{"formula": "Mg2VWO6", "sg": "P2_1/c, no. 14", "xc": "r2SCAN+U", "effective electron mass in the b direction [mₑ]": 2.2, "electron effective mass me* at 3° from a [mₑ]": 3.4, "electron m* at 3° relative to the a–b plane normal [mₑ]": 10}
{"formula": "CsGeO6Cl", "sg": "P312", "case": "+1.6% uniaxial strain along [11-20], other dimensions held", "xc": "mBEEF", "theoretical energy band gap [eV]": 2.74}
{"formula": "ZrSnO4", "sg": "C2/c, no. 15", "xc": "DFT-r2SCAN", "highest polar longitudinal optical phonon frequency [cm⁻¹]": 728}
{"formula": "LiEuGe2", "sg": "Pnma, no. 62", "xc": "DFT-r2SCAN", "mean Bader basin volume V_Bader of Li [Å3]": 3.8, "mean Bader basin volume V_Bader of Eu [Å3]": 21.2, "mean Bader basin volume V_Bader of Ge [Å3]": 30.6}
{"formula": "Sr6MnN5", "sg": "P6_3/mcm, no. 193", "xc": "DFT-HSE06", "high-frequency dielectric constant": 5.71, "real part of the refractive index": 2.39, "double refraction": 0.258, "below-gap reflectance": 0.168, "αe [Å³ per formula unit]": 36.1}
{"formula": "CdZrF6", "sg": "Fm-3m, no. 225", "xc": "DFT-r2SCAN", "remark": "has imaginary modes; without LO-TO splitting", "highest Γ-point phonon frequency [cm⁻¹]": 645}
{"formula": "Ba2LaNbO6", "sg": "C2/m", "case": "Y on Ba's site", "xc": "r2SCAN with HSE06 band edges", "remark": "further charges may be stable", "E(+/0) - E_VBM [eV]": 4.01}
{"formula": "Zr8FeGa2", "sg": "C2/m, no. 12", "xc": "DFT-r2SCAN", "first-neighbor distance r(Zr–Fe) [Å]": 2.42, "first-neighbor distance r(Zr–Ga) [Å]": 2.80}